DFT results

compound	symmetry	case	functional	result
HgW8	I4/mmm	+2.4% [001] uniaxial strain	SG4	density of states within about 0.2 eV of the Fermi level 0.758 states/eV per atom; energy relative to the unstrained cell 8.657 meV/atom; uniaxial stress, positive in tension 7.114 GPa
Hf6RhSn2	P-62m	-	DFT (PBEsol)	density of states within about 0.2 eV of the Fermi level 0.793 states/eV per atom